Task: estimate the r²SCAN result for La2Pd3PtAs4 (P-4m2).
Answer: average partial charge on lanthanum by Bader partitioning 1.66 e, average partial charge on palladium by Bader partitioning -0.43 e, average partial charge on platinum by Bader partitioning -0.74 e and average partial charge on arsenic by Bader partitioning -0.32 e

Q: What does r²SCAN give for NiPt6Ge (Fmmm)?
A: The average partial charge on nickel by Bader partitioning is 0.44 e, the average partial charge on platinum by Bader partitioning is -0.21 e and the average partial charge on germanium by Bader partitioning is 0.82 e.

Task: estimate the r²SCAN result for CaLa2Ni2Pt7 (R-3m).
Answer: average partial charge on calcium by Bader partitioning 1.46 e, average partial charge on lanthanum by Bader partitioning 1.58 e, average partial charge on nickel by Bader partitioning 0.20 e and average partial charge on platinum by Bader partitioning -0.72 e

Task: estimate the r2SCAN+rVV10 result for cesium ytterbium bromide (Cs₃YbBr₆) (P4₂/m).
Answer: average partial charge on cesium by Bader partitioning 0.85 e, average partial charge on ytterbium by Bader partitioning 1.94 e and average partial charge on bromine by Bader partitioning -0.75 e

Q: What does r²SCAN give for Zr3FeGe2 (Pnma)?
A: The average partial charge on zirconium by Bader partitioning is 1.33 e, the average partial charge on iron by Bader partitioning is -0.79 e and the average partial charge on germanium by Bader partitioning is -1.61 e.

Q: What does r²SCAN give for zinc manganese chromium selenide (ZnMnCr₄Se₈) (F4̄3m)?
A: The average partial charge on zinc by Bader partitioning is 0.84 e, the average partial charge on manganese by Bader partitioning is 1.15 e, the average partial charge on chromium by Bader partitioning is 1.28 e and the average partial charge on selenium by Bader partitioning is -0.89 e.

Q: What does r²SCAN give for Zr6C3O2 (C2/m)?
A: The average partial charge on zirconium by Bader partitioning is 1.62 e, the average partial charge on carbon by Bader partitioning is -2.23 e and the average partial charge on oxygen by Bader partitioning is -1.52 e.

Q: What does r²SCAN give for YbZnPb intermetallic (P6₃mc)?
A: The average partial charge on ytterbium by Bader partitioning is 1.30 e, the average partial charge on zinc by Bader partitioning is -0.27 e and the average partial charge on lead by Bader partitioning is -1.03 e.